First-principles data

Formula, Space group, Functional, States at the Fermi level [per eV per atom]
Hf2S3, Cc, DFT (r2SCAN), 0.42